When Ge14Si17P (Pm, #6) is calculated with r2SCAN meta-GGA, the electrons per atom (filled shells, P 3p) is 3.5 and the band centre from the Fermi level (filled shells, P 3p) is -6.01 eV. When C6H12MgO14P2 (P-1, #2) is calculated with r2SCAN+rVV10, the electrons per atom (filled shells, H 1s) is 0.5, the band centre from the valence band top (filled shells, H 1s) is -6.72 eV, the electrons per atom (filled shells, C 2p) is 2.5, the band centre from the valence band top (filled shells, C 2p) is -4.76 eV, the electrons per atom (filled shells, P 3p) is 1.1 and the band centre from the valence band top (filled shells, P 3p) is -5.75 eV. When SnPtNb6 (Pm-3, #200) is calculated with r2SCAN meta-GGA, the electrons per atom (filled shells, Nb 4d) is 4.3, the band centre from the Fermi level (filled shells, Nb 4d) is -2.14 eV, the electrons per atom (filled shells, Pt 5d) is 8.7, the band centre from the Fermi level (filled shells, Pt 5d) is -4.25 eV, the electrons per atom (filled shells, Sn 5s) is 1.2 and the band centre from the Fermi level (filled shells, Sn 5s) is -8.73 eV. When TaSeS (P3m1) is calculated with r2SCAN+rVV10, the electrons per atom (filled shells, Ta 5d) is 3.8, the electrons per atom (filled shells, Se 4p) is 4.3, the band centre from the Fermi level (filled shells, Se 4p) is -3.80 eV, the electrons per atom (filled shells, S 3p) is 4.4 and the band centre from the Fermi level (filled shells, S 3p) is -4.26 eV. When CuY3SiS7 (P63, #173) is calculated with r2SCAN meta-GGA, the electrons per atom (filled shells, Y 4d) is 1.8, the electrons per atom (filled shells, Cu 3d) is 9.7, the band centre from the valence band top (filled shells, Cu 3d) is -1.78 eV, the electrons per atom (filled shells, Si 3p) is 2.2, the electrons per atom (filled shells, S 3p) is 4.7 and the band centre from the valence band top (filled shells, S 3p) is -2.79 eV. When Zr5MgN6 (C2/m, #12) is calculated with r2SCAN meta-GGA, the electrons per atom (filled shells, Zr 4d) is 2.4, the band centre from the Fermi level (filled shells, Zr 4d) is -4.24 eV, the electrons per atom (filled shells, N 2p) is 4.2 and the band centre from the Fermi level (filled shells, N 2p) is -4.87 eV. When Rb3Co2F9 (C2) is calculated with r2SCAN+U, the electrons per atom (filled shells, Rb 4p) is 6.0, the band centre from the valence band top (filled shells, Rb 4p) is -7.05 eV, the electrons per atom (filled shells, Co 3d) is 6.6, the band centre from the valence band top (filled shells, Co 3d) is -4.20 eV, the electrons per atom (filled shells, F 2p) is 5.7 and the band centre from the valence band top (filled shells, F 2p) is -1.89 eV. When EuICl (Pnma) is calculated with r2SCAN+rVV10, the electrons per atom (filled shells, Eu 5d) is 1.1, the electrons per atom (filled shells, Eu 4f) is 7.0, the band centre from the valence band top (filled shells, Eu 4f) is -0.08 eV, the electrons per atom (filled shells, I 5p) is 5.3, the band centre from the valence band top (filled shells, I 5p) is -3.90 eV and the electrons per atom (filled shells, Cl 3p) is 5.4. We ran r2SCAN meta-GGA on La2Co4Ge3Sb (P4mm) and found that its electrons per atom (filled shells, Sb 5p) is 3.5 and its band centre from the Fermi level (filled shells, Sb 5p) is -3.75 eV. When UAuSr2S5 (Cmc21, #36) is calculated with r2SCAN meta-GGA, the electrons per atom (filled shells, Au 5d) is 9.5, the band centre from the Fermi level (filled shells, Au 5d) is -3.69 eV, the electrons per atom (filled shells, U 6d) is 2.6, the electrons per atom (filled shells, U 5f) is 2.8, the band centre from the Fermi level (filled shells, U 5f) is -1.21 eV and the electrons per atom (filled shells, S 3p) is 4.8. We ran r2SCAN meta-GGA on CaBaSiO4 (P21/m, #11) and found that its electrons per atom (filled shells, Ba 5p) is 5.9, its band centre from the valence band top (filled shells, Ba 5p) is -10.47 eV, its electrons per atom (filled shells, Si 3p) is 0.9, its band centre from the valence band top (filled shells, Si 3p) is -3.32 eV, its electrons per atom (filled shells, O 2p) is 5.3 and its band centre from the valence band top (filled shells, O 2p) is -1.80 eV. When Cu2Rb3Br2Cl5 (I4/mmm, #139) is calculated with r2SCAN+U+rVV10, the electrons per atom (filled shells, Cl 3p) is 5.6 and the band centre from the Fermi level (filled shells, Cl 3p) is -2.22 eV. We ran r2SCAN meta-GGA on ordered Cs0.5K0.5ReO4 (R-3m, #166) and found that its electrons per atom (filled shells, O 2p) is 4.7 and its band centre from the valence band top (filled shells, O 2p) is -1.56 eV. When Ni3Ge4 (C2/m, #12) is calculated with r2SCAN meta-GGA, the electrons per atom (filled shells, Ni 3d) is 8.9, the band centre from the Fermi level (filled shells, Ni 3d) is -2.42 eV, the electrons per atom (filled shells, Ge 4s) is 1.5, the band centre from the Fermi level (filled shells, Ge 4s) is -8.81 eV, the electrons per atom (filled shells, Ge 4p) is 2.8 and the band centre from the Fermi level (filled shells, Ge 4p) is -4.01 eV. We ran r2SCAN meta-GGA on V6MnIn (Pm-3) and found that its electrons per atom (filled shells, V 3d) is 4.0, its band centre from the Fermi level (filled shells, V 3d) is -1.58 eV, its electrons per atom (filled shells, Mn 3d) is 5.7, its band centre from the Fermi level (filled shells, Mn 3d) is -2.67 eV, its electrons per atom (filled shells, In 5s) is 1.2 and its band centre from the Fermi level (filled shells, In 5s) is -6.96 eV. When CoBi3O7 (Ama2, #40) is calculated with r2SCAN+U, the electrons per atom (filled shells, Bi 6s) is 1.6, the band centre from the valence band top (filled shells, Bi 6s) is -8.84 eV, the electrons per atom (filled shells, Bi 6p) is 1.2, the band centre from the valence band top (filled shells, Bi 6p) is -4.53 eV, the electrons per atom (filled shells, Co 3d) is 7.1 and the band centre from the valence band top (filled shells, Co 3d) is -2.54 eV.